Calculated properties

According to r2SCAN, FeCo2Ir2ZnGa2 (P4mm) (1 + 1 superlattice) has a ΔEf of -0.3 eV per atom.